Calculations on double perovskite MoCoBa2O6 with r2SCAN+U yield a net moment of 0.00 μB per formula unit.